First-principles data

Crystal  Symmetry  System  Method  Remark  Result
Ag2CaO4  I4_1/a  neodymium dopant on a calcium site (Nd_Ca)  DD-RSH-CAM  further charges may be stable; 4f levels left out  transition level above valence band (+1/0) 2.54 eV; transition level below conduction band (+1/0) 0.43 eV
amorphous ZnSnO3  -  O vacancy, mean over sites  HSE06  this method failed its lab check; a learned potential made the glass; often metastable  transition level above valence band (+2/+1) 2.57 eV; transition level below conduction band (+2/+1) -0.05 eV
stannite SnBeCu2S4  -  magnesium dopant on a copper site (Mg_Cu)  r²SCAN with HSE06 band edges  further charges may be stable  transition level above valence band (+1/0) 1.13 eV; transition level below conduction band (+1/0) 0.03 eV
tetragonal scheelite NbLuO4  -  fluorine dopant on an oxygen site (F_O)  HSE06  -  transition level above valence band (+1/0) 4.01 eV; transition level below conduction band (+1/0) 1.35 eV
V2Mg3O8  R-3m  thulium dopant on a magnesium site (Tm_Mg)  r²SCAN with HSE06 band edges  4f levels left out  transition level above valence band (+1/0) 3.97 eV; transition level below conduction band (+1/0) 1.00 eV
baddeleyite (ZrO2)  -  niobium–gallium defect pair (Nb_Zr–Ga_Zr)  HSE06  -  transition level above valence band (+1/0) 0.55 eV; transition level below conduction band (+1/0) 4.66 eV; transition level above valence band (0/-1) 4.08 eV; transition level below conduction band (0/-1) 1.12 eV; transition level above valence band (-1/-2) 4.61 eV; transition level below conduction band (-1/-2) 0.60 eV
BeHgS2  I-42d  lithium dopant on a beryllium site (Li_Be)  HSE06  further charges may be stable  transition level above valence band (+3/-1) 0.38 eV; transition level below conduction band (+3/-1) 2.11 eV
La2Si2O7  P1  interstitial H  r²SCAN with HSE06 band edges  -  transition level above valence band (+1/-1) 4.24 eV; transition level below conduction band (+1/-1) 1.92 eV
BaAg2O2  I41/amd  O vacancy  DD-RSH-CAM  -  transition level above valence band (+2/+1) 0.77 eV; transition level below conduction band (+2/+1) 2.99 eV; transition level above valence band (+1/0) 1.64 eV; transition level below conduction band (+1/0) 2.12 eV
ZnGaInO4  P2/m  vacancy–tin defect pair (V_Ga–Sn_In), ordered alloy structure  PBE0  Sn_In–v_Ga(+2) can rearrange into a lower defect; the host may rearrange around Sn_In–v_Ga(+2); the host may rearrange around Sn_In–v_Ga(+1)  transition level above valence band (+2/+1) 0.81 eV
CuAu-ordered Ga0.5Al0.5As  -  hydrogen interstitial defect (H_i)  r²SCAN with HSE06 band edges  -  transition level above valence band (+1/-1) 0.81 eV; transition level below conduction band (+1/-1) 1.03 eV
ScAgSe2  P-3m1  native scandium interstitial (Sc_i)  r²SCAN with HSE06 band edges  further charges may be stable  transition level above valence band (+3/+2) 1.38 eV; transition level below conduction band (+3/+2) 0.14 eV; transition level above valence band (+2/+1) 1.46 eV; transition level below conduction band (+2/+1) 0.06 eV; transition level above valence band (+1/0) 1.50 eV; transition level below conduction band (+1/0) 0.02 eV
ordered Hg0.5Zn0.5S  Cm  zinc vacancy (V_Zn), on the 2a site, fractional coordinates 0.75, 0, 0.24  r²SCAN with HSE06 band edges  further charges may be stable  transition level above valence band (+4/+2) 0.08 eV; transition level below conduction band (+4/+2) 1.44 eV; transition level above valence band (+2/0) 0.45 eV; transition level below conduction band (+2/0) 1.07 eV; transition level above valence band (0/-2) 0.62 eV; transition level below conduction band (0/-2) 0.90 eV
AlIn2Sb3  I-4m2  oxygen dopant on an antimony site (O_Sb), 4f position, fractional coordinates 0, 0.5, 0.58  r²SCAN+rVV10 with HSE06 band edges  -  transition level above valence band (+1/-1) 0.27 eV; transition level below conduction band (+1/-1) 0.67 eV
SnGa4Sb2Se  I-42m  hydrogen interstitial defect (H_i)  r²SCAN+rVV10 with HSE06 band edges  further charges may be stable  transition level above valence band (+1/-1) 0.60 eV; transition level below conduction band (+1/-1) 0.07 eV
RbBSe3  P2_1/c  fluorine dopant on a selenium site (F_Se), 4e Wyckoff site, (x, y, z) = (0.04, 0.69, 0.86)  r²SCAN+rVV10 with HSE06 band edges  -  transition level above valence band (+1/0) 0.91 eV; transition level below conduction band (+1/0) 1.59 eV; transition level above valence band (0/-1) 0.92 eV; transition level below conduction band (0/-1) 1.58 eV